Calculated properties

PBEsol run on zinc silicon nitride [#187] finished: volume of the unit cell = 40.16 Å³, number of atoms in the cell = 4
r²SCAN run on ordered Ga0.75Al0.25P0.5Sb0.5 [#156] finished: volume of the unit cell = 196.6 Å³, number of atoms in the cell = 8
PBEsol run on Mg5In2Ga [#139] finished: volume of the unit cell = 341.3 Å³, number of atoms in the cell = 16
LDA run on BaPtN [P42/mmc] finished: volume of the unit cell = 120.1 Å³, number of atoms in the cell = 6, volume per atom = 20.01 Å³
r²SCAN run on Sc4NiRh3 [P4/mmm] finished: volume of the unit cell (8 atoms) = 130.6 Å³, volume per atom = 16.32 Å³
rev-vdW-DF2 run on VSn2TaTe7Se [#6] finished: volume of the unit cell = 341.9 Å³, number of formula units Z = 1, volume per atom = 28.49 Å³
r2SCAN+rVV10 run on MgAu2S2 [I41/a] finished: volume of the unit cell (40 atoms) = 1120 Å³, volume per atom = 28.01 Å³
PBEsol run on WHfZrO6 [#149] finished: volume of the unit cell (Z = 1) = 105.0 Å³
r2SCAN+U run on FeMoF6 [#87] finished: volume of the unit cell (Z = 2) = 239.8 Å³
r²SCAN run on Y2IrPd3In2 [#156] finished: volume of the unit cell = 160.3 Å³, number of formula units Z = 1
PBE run on Mg2SSe [R3m] finished: volume of the unit cell (hexagonal axes) = 597.9 Å³, number of formula units Z = 6, volume per atom = 24.91 Å³
vdW-DF2 run on Li2InAlSe2S2 [#5] finished: volume of the unit cell = 395.2 Å³, number of formula units Z = 2
PBEsol run on HgIn2PbCl4 [#12] finished: volume of the unit cell (16 atoms) = 453.4 Å³
GFN1-xTB (tight binding) run on In3GaN4 [Pm] finished: volume of the unit cell = 128.8 Å³, number of formula units Z = 1
PBE run on Zr3Sn3N8 [#146] finished: volume of the unit cell (hexagonal axes, Z = 3) = 666.9 Å³
PBEsol run on B1 zirconium carbide finished: volume of the unit cell = 101.8 Å³, number of atoms in the cell = 8
r2SCAN+U run on Fe5O8 [#96] finished: volume of the unit cell = 580.3 Å³, number of atoms in the cell = 52
r2SCAN+rVV10 run on Ga4Sb3As [P-43m] finished: volume of the unit cell = 215.2 Å³, number of formula units Z = 1, volume per atom = 26.90 Å³
PBEsol run on lead tellurite [#11] finished: volume of the unit cell = 170.2 Å³, number of formula units Z = 2
r²SCAN run on Bi2Se2Te [#139] finished: volume of the unit cell = 307.0 Å³, number of atoms in the cell = 10, volume per atom = 30.70 Å³
SCAN run on rock-salt zinc telluride [#225] finished: volume of the unit cell = 183.3 Å³, number of atoms in the cell = 8, volume per atom = 22.91 Å³
PBEsol run on GaSi11 [Cm] finished: volume of the unit cell = 365.2 Å³, number of formula units Z = 2
PBEsol run on Co2Pt3 [#69] (remark: doubtful: it relaxed to a cell whose proportions differ from the given one's by over 8%) finished: volume of the unit cell (Z = 4) = 267.7 Å³
PBEsol run on PbTiSe3 [#99] finished: volume of the unit cell (Z = 1) = 132.9 Å³, volume per atom = 26.57 Å³